Computed values

AgSn2Sb3 in Cc, #9 | r2SCAN meta-GGA | daylight transmittance at a film thickness of 200 nm 0.00 % | Q_LSP (−ε′/ε″) at 555 nm 0.00 | reflectance R at λ = 555 nm 42 % | polarised reflectance contrast ΔR at 555 nm 4 points